Crystal, Space group, System, Method, net magnetization [Bohr magnetons per atom]
LiEuLuSe3, C2/m, -, DFT (r2SCAN), 0.00
Pt2TiO6, P2/m, -, hybrid DFT (HSE06), 0.00
NaBa2Nb4O12, P4/mmm, -, DFT (r2SCAN), 0.00
HfSn2S4 (hafnium tin sulfide), "Pbam, No. 55", -, r2SCAN+rVV10, 0.00
SrMn2F6 (strontium manganese fluoride), "C2/m, No. 12", -, r2SCAN+U, 0.00
CoAl2O4 spinel, -, -, r2SCAN+U, 0.00
Ta2Zn3Al14Ge (tantalum zinc aluminum germanide), "R-3m, No. 166", -, DFT (PBEsol), 0.00
Hf2Mn3Fe intermetallic, "P63/mmc, No. 194", "(10-10) face, 12.5 Å film", DFT (PBEsol), 0.64
Li3SrCuN2 (lithium strontium copper nitride), "I41md, No. 109", -, DFT (r2SCAN), 0.00
NiBiO4, I41md, -, DFT (r2SCAN), 0.17
NaPTeO5, P-1, -, r2SCAN+rVV10, 0.00
Tl3Ce3GeSe8, "R-3m, No. 166", -, r2SCAN+rVV10, 0.00
LaYIn4 intermetallic, "P6/mmm, No. 191", -, DFT (r2SCAN), 0.00
Co2Pt2PdNi intermetallic, "P4mm, No. 99", "+1.5% biaxial strain in the (001) plane, other dimensions held", DFT (r2SCAN), 1.04
SrBi5O9, P1, -, r2SCAN+rVV10, 0.00
In2SiTe, "I-42d, No. 122", -, r2SCANh, 0.00